{"formula": "PuBr2F", "sg": "P63/mmc", "xc": "r²SCAN+rVV10 shifted to the HSE06 gap", "E_onset (direct absorption, α = 1/μm) [eV]": 3.25, "calculated excess of the optical onset over the energy gap [eV]": 0.03, "E_onset (direct absorption, α = 10/μm) [eV]": 3.26, "linear absorption coefficient (direct transitions, 589 nm) [per μm]": 0.00, "ideal solar cell efficiency for a 0.5 μm thick absorber with direct absorption only [%]": 2.4}
{"formula": "Cl6 Ga2 Hg1 Li2", "sg": "#2", "xc": "r²SCAN+rVV10 shifted to the HSE06 gap", "E_onset (direct absorption, α = 1/μm) [eV]": 4.06, "calculated excess of the optical onset over the energy gap [eV]": 0.19, "E_onset (direct absorption, α = 10/μm) [eV]": 4.17, "linear absorption coefficient (direct transitions, 589 nm) [per μm]": 0.00, "ideal solar cell efficiency for a 0.5 μm thick absorber with direct absorption only [%]": 0.0}
{"formula": "C10H6Cl4O2P2", "sg": "P21", "xc": "r²SCAN+rVV10 shifted to the HSE06 gap", "E_onset (direct absorption, α = 1/μm) [eV]": 3.64, "calculated excess of the optical onset over the energy gap [eV]": 0.02, "E_onset (direct absorption, α = 10/μm) [eV]": 3.65, "linear absorption coefficient (direct transitions, 589 nm) [per μm]": 0.00, "ideal solar cell efficiency for a 0.5 μm thick absorber with direct absorption only [%]": 0.7}
{"formula": "C₁₁H₅AuCl₂F₅N", "sg": "#2", "xc": "r²SCAN+rVV10 shifted to the HSE06 gap", "E_onset (direct absorption, α = 1/μm) [eV]": 3.71, "calculated excess of the optical onset over the energy gap [eV]": 0.23, "E_onset (direct absorption, α = 10/μm) [eV]": 4.88, "linear absorption coefficient (direct transitions, 589 nm) [per μm]": 0.00, "ideal solar cell efficiency for a 0.5 μm thick absorber with direct absorption only [%]": 0.7}
{"formula": "Ca2 F18 Zn7", "sg": "#2", "xc": "r²SCAN shifted to the HSE06 gap", "E_onset (direct absorption, α = 1/μm) [eV]": 7.43, "calculated excess of the optical onset over the energy gap [eV]": 0.75, "E_onset (direct absorption, α = 10/μm) [eV]": 8.26, "linear absorption coefficient (direct transitions, 589 nm) [per μm]": 0.00, "ideal solar cell efficiency for a 0.5 μm thick absorber with direct absorption only [%]": 0.0}
{"formula": "Ag1 I4 Mn1 Tl1", "sg": "#82", "xc": "r²SCAN+U+rVV10 shifted to the HSE06 gap", "E_onset (direct absorption, α = 1/μm) [eV]": 3.78, "calculated excess of the optical onset over the energy gap [eV]": 0.21, "E_onset (direct absorption, α = 10/μm) [eV]": 4.06, "linear absorption coefficient (direct transitions, 589 nm) [per μm]": 0.00, "ideal solar cell efficiency for a 0.5 μm thick absorber with direct absorption only [%]": 0.5}
{"formula": "Cs2TmLuO4", "sg": "P-3m1", "xc": "r²SCAN shifted to the HSE06 gap", "remark": "4f levels left out", "E_onset (direct absorption, α = 1/μm) [eV]": 4.46, "calculated excess of the optical onset over the energy gap [eV]": 0.41, "E_onset (direct absorption, α = 10/μm) [eV]": 5.75, "linear absorption coefficient (direct transitions, 589 nm) [per μm]": 0.00, "ideal solar cell efficiency for a 0.5 μm thick absorber with direct absorption only [%]": 0.0}
{"formula": "Dy1 Li1 O2", "sg": "#62", "xc": "r²SCAN shifted to the HSE06 gap", "remark": "4f levels left out", "E_onset (direct absorption, α = 1/μm) [eV]": 6.36, "calculated excess of the optical onset over the energy gap [eV]": 0.08, "E_onset (direct absorption, α = 10/μm) [eV]": 6.78, "linear absorption coefficient (direct transitions, 589 nm) [per μm]": 0.00, "ideal solar cell efficiency for a 0.5 μm thick absorber with direct absorption only [%]": 0.0}
{"formula": "Ba2 Nb1 O6 Rh1", "sg": "#194", "xc": "r²SCAN shifted to the HSE06 gap", "E_onset (direct absorption, α = 1/μm) [eV]": 3.29, "calculated excess of the optical onset over the energy gap [eV]": 0.27, "E_onset (direct absorption, α = 10/μm) [eV]": 3.41, "linear absorption coefficient (direct transitions, 589 nm) [per μm]": 0.00, "ideal solar cell efficiency for a 0.5 μm thick absorber with direct absorption only [%]": 2.4}
{"formula": "C₂H₄N₆O₄", "sg": "#2", "xc": "r²SCAN+rVV10 shifted to the HSE06 gap", "E_onset (direct absorption, α = 1/μm) [eV]": 3.88, "calculated excess of the optical onset over the energy gap [eV]": 0.02, "E_onset (direct absorption, α = 10/μm) [eV]": 3.90, "linear absorption coefficient (direct transitions, 589 nm) [per μm]": 0.00, "ideal solar cell efficiency for a 0.5 μm thick absorber with direct absorption only [%]": 0.1}
{"formula": "LiSrScCl6", "sg": "P-31c", "xc": "r²SCAN+rVV10 shifted to the HSE06 gap", "E_onset (direct absorption, α = 1/μm) [eV]": 5.66, "calculated excess of the optical onset over the energy gap [eV]": 0.03, "E_onset (direct absorption, α = 10/μm) [eV]": 5.71, "linear absorption coefficient (direct transitions, 589 nm) [per μm]": 0.00, "ideal solar cell efficiency for a 0.5 μm thick absorber with direct absorption only [%]": 0.0}
{"formula": "Lu2Mo3O12", "sg": "Pbcn", "xc": "r²SCAN shifted to the HSE06 gap", "E_onset (direct absorption, α = 1/μm) [eV]": 5.57, "calculated excess of the optical onset over the energy gap [eV]": 0.09, "E_onset (direct absorption, α = 10/μm) [eV]": 5.73, "linear absorption coefficient (direct transitions, 589 nm) [per μm]": 0.00, "ideal solar cell efficiency for a 0.5 μm thick absorber with direct absorption only [%]": 0.0}
{"formula": "RbScGeCl6", "sg": "P312", "xc": "r²SCAN+rVV10 shifted to the HSE06 gap", "E_onset (direct absorption, α = 1/μm) [eV]": 4.36, "calculated excess of the optical onset over the energy gap [eV]": 0.02, "E_onset (direct absorption, α = 10/μm) [eV]": 4.36, "linear absorption coefficient (direct transitions, 589 nm) [per μm]": 0.00, "ideal solar cell efficiency for a 0.5 μm thick absorber with direct absorption only [%]": 0.0}
{"formula": "C₆H₁₂N₂O₈S₂", "sg": "#2", "xc": "r²SCAN+rVV10 shifted to the HSE06 gap", "E_onset (direct absorption, α = 1/μm) [eV]": 5.54, "calculated excess of the optical onset over the energy gap [eV]": 0.07, "E_onset (direct absorption, α = 10/μm) [eV]": 5.74, "linear absorption coefficient (direct transitions, 589 nm) [per μm]": 0.00, "ideal solar cell efficiency for a 0.5 μm thick absorber with direct absorption only [%]": 0.0}
{"formula": "Cl9 Mn2 Ni1 Tl3", "sg": "#164", "xc": "r²SCAN+U shifted to the HSE06 gap", "E_onset (direct absorption, α = 1/μm) [eV]": 3.72, "calculated excess of the optical onset over the energy gap [eV]": 0.01, "E_onset (direct absorption, α = 10/μm) [eV]": 3.84, "linear absorption coefficient (direct transitions, 589 nm) [per μm]": 0.00, "ideal solar cell efficiency for a 0.5 μm thick absorber with direct absorption only [%]": 0.5}
{"formula": "TlPb2PuCl8", "sg": "Pmmm", "xc": "r²SCAN+rVV10 shifted to the HSE06 gap", "E_onset (direct absorption, α = 1/μm) [eV]": 4.98, "calculated excess of the optical onset over the energy gap [eV]": 1.81, "E_onset (direct absorption, α = 10/μm) [eV]": 5.97, "linear absorption coefficient (direct transitions, 589 nm) [per μm]": 0.00, "ideal solar cell efficiency for a 0.5 μm thick absorber with direct absorption only [%]": 0.2}